Computed values

crystal & space group & theory & result \\
\hline
Sc$_{2}$ZrGa & P4/mmm & r2SCAN & bare Drude plasma energy 3.81 eV; minimum unscreened plasma energy over polarizations 2.64 eV; lowest-energy plasmon 14.54 eV; plasmonic FOM (−Re ε/Im ε) at 633 nm 0.07; absorptance averaged over the solar spectrum in the opaque limit 43 %; VLT (10 nm film) 26 % \\
ScTaPt$_{6}$ & P4/mmm & r2SCAN & bare Drude plasma energy 2.10 eV; absorptance averaged over the solar spectrum in the opaque limit 43 %; VLT (10 nm film) 11 %; width of the hyperbolic region 0.00 eV; absorptive part ε$_{2}$ of the interband dielectric function averaged from 800 to 2500 nm 22 \\
Ba3Cu4Zn2 & C2/m & r2SCAN & bare Drude plasma energy 3.07 eV; minimum unscreened plasma energy over polarizations 2.15 eV; lowest-energy plasmon 8.40 eV; plasmonic FOM (−Re ε/Im ε) at 633 nm 0.65; absorptance averaged over the solar spectrum in the opaque limit 37 %; VLT (10 nm film) 39 % \\
V$_{4}$C$_{2}$PS & P-6m2 & r2SCAN & bare Drude plasma energy 4.02 eV; minimum unscreened plasma energy over polarizations 3.95 eV; lowest-energy plasmon 23.44 eV; absorptance averaged over the solar spectrum in the opaque limit 42 %; VLT (10 nm film) 26 %; width of the hyperbolic region 0.00 eV \\
CrNi$_{2}$Ir & P4/mmm & r2SCAN & bare Drude plasma energy 5.43 eV; minimum unscreened plasma energy over polarizations 5.21 eV; lowest-energy plasmon 22.23 eV; plasmonic FOM (−Re ε/Im ε) at 633 nm 0.05; absorptance averaged over the solar spectrum in the opaque limit 31 %; VLT (10 nm film) 10 % \\
HfMoAl$_{6}$ & P4/mmm & r2SCAN & bare Drude plasma energy 2.62 eV; minimum unscreened plasma energy over polarizations 2.42 eV; lowest-energy plasmon 17.57 eV; absorptance averaged over the solar spectrum in the opaque limit 47 %; VLT (10 nm film) 20 %; width of the hyperbolic region 0.00 eV \\
Y$_{2}$MgIn$_{3}$ & Fmmm & r2SCAN & bare Drude plasma energy 3.34 eV; minimum unscreened plasma energy over polarizations 3.03 eV; lowest-energy plasmon 12.17 eV; absorptance averaged over the solar spectrum in the opaque limit 44 %; VLT (10 nm film) 20 %; width of the hyperbolic region 0.00 eV \\
SrCuSi2 & P21/m & r2SCAN & bare Drude plasma energy 3.56 eV; minimum unscreened plasma energy over polarizations 2.33 eV; lowest-energy plasmon 14.07 eV; absorptance averaged over the solar spectrum in the opaque limit 50 %; VLT (10 nm film) 32 %; width of the hyperbolic region 0.00 eV \\
ScMg2In & P4/mmm & r2SCAN & bare Drude plasma energy 5.11 eV; minimum unscreened plasma energy over polarizations 4.59 eV; lowest-energy plasmon 12.29 eV; plasmonic FOM (−Re ε/Im ε) at 633 nm 0.06; absorptance averaged over the solar spectrum in the opaque limit 42 %; VLT (10 nm film) 29 % \\
InSn2Se4 & I-42d & r2SCAN+rVV10 & bare Drude plasma energy 2.71 eV; minimum unscreened plasma energy over polarizations 2.24 eV; lowest-energy plasmon 0.83 eV; extent of the optically clear region above the plasmon energy 0.00 eV; absorptance averaged over the solar spectrum in the opaque limit 64 %; VLT (10 nm film) 37 % \\
InSn4Se5 & Immm & r2SCAN+rVV10 & bare Drude plasma energy 2.55 eV; minimum unscreened plasma energy over polarizations 2.37 eV; lowest-energy plasmon 15.33 eV; onset of interband transitions 0.35 eV; absorptance averaged over the solar spectrum in the opaque limit 44 %; VLT (10 nm film) 12 % \\
Y3Cu4Zn4 & Immm & r2SCAN & bare Drude plasma energy 4.26 eV; minimum unscreened plasma energy over polarizations 3.79 eV; lowest-energy plasmon 13.14 eV; plasmonic FOM (−Re ε/Im ε) at 633 nm 0.81; absorptance averaged over the solar spectrum in the opaque limit 31 %; VLT (10 nm film) 34 % \\
La$_{3}$NiPd$_{3}$ & Imm2 & r2SCAN & bare Drude plasma energy 3.05 eV; minimum unscreened plasma energy over polarizations 2.44 eV; lowest-energy plasmon 10.64 eV; plasmonic FOM (−Re ε/Im ε) at 633 nm 0.06; absorptance averaged over the solar spectrum in the opaque limit 45 %; VLT (10 nm film) 28 % \\
MnPt$_{2}$Cu & P4/mmm & r2SCAN & bare Drude plasma energy 5.53 eV; plasmonic FOM (−Re ε/Im ε) at 633 nm 0.03; absorptance averaged over the solar spectrum in the opaque limit 37 %; VLT (10 nm film) 19 %; absorptive part ε$_{2}$ of the interband dielectric function averaged from 800 to 2500 nm 36 \\
CaLa$_{3}$Ru & Pm-3m & r2SCAN & bare Drude plasma energy 2.95 eV; lowest-energy plasmon 9.92 eV; plasmonic FOM (−Re ε/Im ε) at 633 nm 0.05; absorptance averaged over the solar spectrum in the opaque limit 41 %; VLT (10 nm film) 30 %; absorptive part ε$_{2}$ of the interband dielectric function averaged from 800 to 2500 nm 37 \\
Sr$_{2}$AgSi & P2$_{1}$/m & r2SCAN & bare Drude plasma energy 2.33 eV; minimum unscreened plasma energy over polarizations 1.54 eV; lowest-energy plasmon 10.85 eV; plasmonic FOM (−Re ε/Im ε) at 633 nm 0.21; absorptance averaged over the solar spectrum in the opaque limit 53 %; VLT (10 nm film) 41 % \\